Task: estimate the r²SCAN+DMFT at 600 K, paramagnetic result for V₂SiO₄ in Pmma, no. 51.
Answer: largest instantaneous local moment along one axis by DMFT 2.99 μB, paramagnet's largest lasting local moment along one axis by DMFT 2.93 μB and gap of the paramagnet by DMFT 2.7 eV

Task: estimate the r²SCAN+DMFT at 600 K, paramagnetic result for Y3NiAlS7 in P63.
Answer: largest instantaneous local moment along one axis by DMFT 1.81 μB, paramagnet's largest lasting local moment along one axis by DMFT 1.72 μB and gap of the paramagnet by DMFT 2.46 eV